| crystal | symmetry | theory | result |
|---|---|---|---|
| Ra6Te5S | C2/m | r2SCAN+rVV10 | principal EFG component V_zz at the S site 0.122 ×10²¹ V/m²; electric field gradient asymmetry η at the sulfur nucleus 0.02; abs(C_Q) for S 0.205 MHz; frequency of the uppermost S NQR line 0.102 MHz |
| Ag5Au4Sn | P-1 | r2SCAN | principal EFG component V_zz at the Sn site 3.23 ×10²¹ V/m²; electric field gradient asymmetry η at the tin nucleus 0.72 |
| I2Cl | C2 | r2SCAN+rVV10 | principal EFG component V_zz at the Cl site -20.3 ×10²¹ V/m²; electric field gradient asymmetry η at the chlorine nucleus 0.93; abs(C_Q) for Cl 40.0 MHz; frequency of the uppermost Cl NQR line 22.7 MHz |
| BaMg2F6 | P4/mmm | r2SCAN | principal EFG component V_zz at the Ba site -3.96 ×10²¹ V/m²; electric field gradient asymmetry η at the barium nucleus 0.00; abs(C_Q) for Ba 22.6 MHz; frequency of the uppermost Ba NQR line 11.3 MHz; principal EFG component V_zz at the Mg site -0.46 ×10²¹ V/m²; electric field gradient asymmetry η at the magnesium nucleus 0.00 |